ordered MgS0.5Se0.25Te0.25 (P3m1) / r2SCAN / conduction-band effective mass: 0.28 mₑ